Calculated properties

* EuYGe2O7 (C2): DFT-r2SCAN other spins edge below the valence band top 0.45 eV, other spins edge above the conduction band bottom 3.69 eV